DFT results

At the r2SCAN level, Be_Ga substitutional defect at the interface between Pd(001) and GaAs(001) (1.56×10¹⁴ cm⁻²) (remark: a nearly equal site gives another shift; a lone dopant may differ; an idealized interface; this method failed its lab check on Si and Ge) shows a ΔΦ$_{Bn}$ (doped − undoped) of -0.02 eV.

According to HSE06, C in place of Si at the interface of CoSi2(111) on Si(111), type B (1.95×10¹⁴ per cm²) (remark: another sort of site lies lower; a nearly equal site gives another shift; a lone dopant may differ; an idealized interface; the same calculation in r2SCAN failed its lab check) has a ΔΦ$_{Bn}$ (doped − undoped) of -0.08 eV.